DFT results

- SrGeF6 (space group R-3m): PET-MAD-S 1.6 (machine-learned potential) unit cell volume (hexagonal axes, Z = 3) 297.9 Å³
- Eu2O2(SO4) (space group C2/c): revPBE+D3 unit cell volume 454.0 Å³, number of atoms in the cell 36
- Zn2SnS4 (space group I-42m): PET-OMat-S (machine-learned potential) unit cell volume 326.7 Å³, number of atoms in the cell 14, volume per atom 23.33 Å³
- Nb2W2CN3 (space group Pmm2): HSE06 unit cell volume 83.68 Å³, number of atoms in the cell 8
- MnNi3N (space group Pm-3m): r²SCAN unit cell volume 53.10 Å³, number of formula units Z 1
- BaCo2O4 (space group C2): r2SCAN+U unit cell volume (Z = 4) 442.7 Å³
- Si2H6Te (space group Fmm2): r2SCAN+rVV10 unit cell volume (36 atoms) 570.2 Å³, volume per atom 15.84 Å³
- Mn4OsPd3 (space group I4mm): r²SCAN unit cell volume (16 atoms) 230.1 Å³
- MgHfTiO5 (space group Cmc21): MACE-MPA-0 (machine-learned potential) unit cell volume 404.2 Å³, number of formula units Z 4
- Sc2PbTiO6 (space group R3): PBEsol unit cell volume (hexagonal axes) 367.9 Å³, number of atoms in the cell 30, volume per atom 12.26 Å³
- Cs2PbSe2O8 (space group R-3m): LDA unit cell volume (hexagonal axes, 39 atoms) 656.7 Å³
- WCo3Al2 (space group P4/mmm): MACE-MPA-0 (machine-learned potential) unit cell volume 72.30 Å³, number of formula units Z 1
- Ac4O4BrCl3 (space group I4mm): r²SCAN unit cell volume 529.6 Å³, number of formula units Z 2, volume per atom 22.07 Å³
- Sc2InAlN4 (space group Pm): SOGGA unit cell volume (8 atoms) 106.0 Å³
- Ca2PtTe (space group Fm-3m): r²SCAN unit cell volume (16 atoms) 399.4 Å³
- ZrTa2 (space group I4/mmm): EAM (force field) unit cell volume (6 atoms) 116.3 Å³